Within PBEsol, Al2Ba2P2O (No. 139) is found to have a unit cell volume (Z = 2) of 330.4 Å³.
MoSnO4 (No. 198) was studied in r2SCAN, where its volume of the unit cell (24 atoms) equals 393.4 Å³.
Within r2SCAN, distrontium iridium tetroxide (No. 55) is found to have a unit cell volume of 197.3 Å³ and a number of formula units Z of 2.
Li2K2GeS4 (No. 21) was studied in HSE06, where its cell volume V equals 410.6 Å³, its number of formula units Z equals 2 and its volume per atom equals 22.81 Å³.